Simulation summary

| compound | space group | case | functional | lowest zone-centre optic mode frequency (negative when imaginary) [cm-1] |
|---|---|---|---|---|
| Al2Ru3Ta | P4/mmm, No. 123 | - | r2SCAN | 95.55 |
| YScIn2N4 | I-4m2 | - | MACE-MPA-0 (machine-learned potential) | 122.5 |
| α-titanium | P6_3/mmc, No. 194 | +1.6% isotropic strain within the (0001) plane | GFN1-xTB (tight binding) | 155.1 |
| D022 titanium trialuminide | - | +0.75% isotropic strain within the (001) plane | LDA | 202.5 |
| Al2CuRu | P4/mmm, No. 123 | - | PET-OMat-S (machine-learned potential) | 140.9 |
| dibarium nitride | R-3m, No. 166 | +3% biaxial strain parallel to (0001), zero out-of-plane strain | SevenNet-l3i5 (machine-learned potential) | 50.53 |
| GaSb | I-4m2 | -0.75% uniaxial strain along [110] | RPBE | 43.52 |
| Heusler Ag2LiSn | - | - | rev-vdW-DF2 | 85.11 |
| CaCuO2 | P4/mmm, No. 123 | - | PET-OMAD-S (machine-learned potential) | 129.1 |
| alpha-hafnium metal | - | - | PET-OMAD-S (machine-learned potential) | 76.17 |
| cubic barium metastannate | - | uniaxial [111] strain of -1% | vdW-DF2 | 103.2 |
| AuGaBi2 | P4/mmm | - | PBEsol | 13.17 |